Calculated properties

With r2SCAN meta-GGA, we obtain for Sc4CoRh2Au (space group R-3m) a computed band gap of 0.00 eV.